DFT results

Crystal, Symmetry, Functional, Cell volume [Å³], Number of formula units Z
cubic ScZrRhCu, "F-43m, cubic", PET-OMAD-S (machine-learned potential), 268.0, 4